Calculated properties

According to r2SCAN+U, VO2 (vanadium oxide) in No. 82 has a unit-cell volume of 273.8 Å³, a number of atoms in the cell of 12 and a volume per atom of 22.82 Å³. According to r2SCAN, InGaCdO4 (indium gallium cadmium oxide) in No. 74 has a volume of the conventional unit cell of 352.9 Å³, a number of formula units Z of 4 and a volume per atom of 12.60 Å³. According to r2SCAN, La6Zr3N10 (lanthanum zirconium nitride) in No. 12 has a volume of the unit cell (38 atoms) of 639.9 Å³. According to r2SCAN, Ti3B4 (titanium boride) in No. 71 has a unit cell volume (14 atoms) of 136.0 Å³. At the r2SCAN level, the Cr-Pd-Ag compound CrPd5Ag4 in No. 166 shows a conventional cell volume (hexagonal axes) of 471.9 Å³ and a number of formula units Z of 3. According to r2SCAN+rVV10, Rb3MgNp3S8 (rubidium magnesium neptunium sulfide) in No. 12 has a conventional cell volume of 856.8 Å³ and a number of formula units Z of 2. According to r2SCAN+rVV10, Sc2Zr3ZnSb3 (scandium zirconium zinc antimonide) in No. 193 has a unit cell volume of 374.8 Å³, a number of atoms in the cell of 18 and a volume per atom of 20.82 Å³. According to SevenNet-l3i5 (machine-learned potential), FeNiP (iron nickel phosphide) in No. 129 has a unit cell volume of 65.10 Å³ and a number of formula units Z of 2. According to r2SCAN+U, RbGaVF6 (rubidium gallium vanadium fluoride) in No. 149 has a volume of the unit cell of 150.2 Å³ and a number of atoms in the cell of 9. At the r2SCAN+rVV10 level, tetragonal YOCl in P4/nmm shows a volume of the conventional unit cell of 99.96 Å³ and a number of formula units Z of 2. According to PBEsol+D3(BJ), Al2Pb in P-3m1 has a volume of the unit cell of 62.87 Å³ and a number of formula units Z of 1. According to revTPSS, the Mn-Pd compound MnPd in No. 221 (remark: not the ground state) has a cell volume of 29.23 Å³ and a number of atoms in the cell of 2. According to PBEsol, Rb2CuSbBr6 in P-3m1 has a volume of the conventional unit cell (10 atoms) of 311.8 Å³. According to r2SCAN+rVV10, Cs4CuGaTe4 (cesium copper gallium telluride) in No. 50 has a unit cell volume of 830.2 Å³ and a number of formula units Z of 2. According to r2SCAN+rVV10, GaAtBr in No. 1 has a unit-cell volume of 233.2 Å³ and a number of atoms in the cell of 6. According to r2SCAN+rVV10, In2PbSe (indium lead selenide) in No. 122 has a unit-cell volume (Z = 4) of 542.2 Å³. At the r2SCAN level, (NH4)3CsSn4F12 in No. 1 shows a unit cell volume of 865.3 Å³, a number of formula units Z of 2 and a volume per atom of 13.52 Å³. At the optB86b-vdW level, Li5AlTe4 (lithium aluminum telluride) in No. 59 shows a volume of the unit cell of 533.2 Å³ and a number of atoms in the cell of 20. At the rVV10 level, HfTi2Te6 (hafnium titanium telluride) in No. 162 shows a cell volume of 262.1 Å³ and a number of formula units Z of 1. According to r2SCAN, Ba2Sb (barium antimonide) in No. 139 has a volume of the conventional unit cell (12 atoms) of 523.0 Å³. At the r2SCAN level, rhombohedral LaGaO3 shows a unit cell volume (hexagonal axes, Z = 6) of 354.9 Å³. At the r2SCAN level, LaPt2Au in C2/m shows a volume of the unit cell of 156.5 Å³ and a number of atoms in the cell of 8. According to r2SCAN, KPbBiTeO6 in No. 4 has a unit cell volume (20 atoms) of 299.8 Å³ and a volume per atom of 14.99 Å³. According to r2SCAN, Ir3NiSi2 (iridium nickel silicide) in No. 115 has a unit cell volume of 85.02 Å³ and a number of formula units Z of 1.